Computed values

KNaGeO3 (space group Pna21), holes / HSE06 + spin-orbit coupling (remark: The holes are so heavy that they may hop rather than move in bands, which the calculation assumes) / largest ratio of power factor to scattering time at 300 K 14 ×10¹⁰ W/(m K² s) / largest ratio of power factor to scattering time at 600 K 15 ×10¹⁰ W/(m K² s) / largest ratio of power factor to scattering time at 900 K 14 ×10¹⁰ W/(m K² s)
Zn3Ba4F14 (space group P-62m), p-type transport / r2SCAN + spin-orbit coupling (remark: The holes are so heavy that they may hop rather than move in bands, which the calculation assumes) / largest ratio of power factor to scattering time at 300 K 4.2 ×10¹⁰ W/(m K² s) / largest ratio of power factor to scattering time at 600 K 7.8 ×10¹⁰ W/(m K² s) / largest ratio of power factor to scattering time at 900 K 8.9 ×10¹⁰ W/(m K² s)
RuTaAs (space group F-43m), conduction electrons / HSE06 + spin-orbit coupling / maximum S²σ/τ at 300 K for abs(S) ≥ 100 μV/K 9.2 ×10¹⁰ W/(m K² s) / maximum S²σ/τ at 600 K for abs(S) ≥ 100 μV/K 51 ×10¹⁰ W/(m K² s)
Mg2BN2Br (space group C2/c), p-type transport / HSE06 + spin-orbit coupling / largest ratio of power factor to scattering time at 300 K 15 ×10¹⁰ W/(m K² s) / largest ratio of power factor to scattering time at 600 K 27 ×10¹⁰ W/(m K² s) / largest ratio of power factor to scattering time at 900 K 33 ×10¹⁰ W/(m K² s)
Ca4YO10B3 (space group Cm), conduction electrons / r2SCAN + spin-orbit coupling / largest ratio of power factor to scattering time at 300 K 3.7 ×10¹⁰ W/(m K² s) / largest ratio of power factor to scattering time at 600 K 11 ×10¹⁰ W/(m K² s) / largest ratio of power factor to scattering time at 900 K 18 ×10¹⁰ W/(m K² s)
Na2SeO4 (space group Fddd), p-type transport / r2SCAN + spin-orbit coupling (remark: The holes are so heavy that they may hop rather than move in bands, which the calculation assumes) / largest ratio of power factor to scattering time at 300 K 14 ×10¹⁰ W/(m K² s) / largest ratio of power factor to scattering time at 600 K 16 ×10¹⁰ W/(m K² s) / largest ratio of power factor to scattering time at 900 K 16 ×10¹⁰ W/(m K² s)
beta-AuSe (space group C2/m), holes / r2SCAN + spin-orbit coupling (remark: The undoped crystal's own electrons and holes change the coefficient by 10 μV/K or more up to 10²⁰ per cm³ at 300 K, up to 10²⁰ at 600 K and up to 10²⁰ at 900 K, and the second set's often at heavier doping and lower temperature too. Those values, of which some even have their sign reversed, hang on the overlap, and on giving electrons and holes the same relaxation time. r2SCAN can close a real gap. HSE06 gives these bands a gap of 0.15 eV) / largest ratio of power factor to scattering time at 300 K 8.5 ×10¹⁰ W/(m K² s) / largest ratio of power factor to scattering time at 600 K 24 ×10¹⁰ W/(m K² s) / largest ratio of power factor to scattering time at 900 K 40 ×10¹⁰ W/(m K² s)
AlZnAsS (space group R3m), p-type transport / r2SCAN + spin-orbit coupling / maximum S²σ/τ at 300 K for abs(S) ≥ 100 μV/K 5.1 ×10¹⁰ W/(m K² s)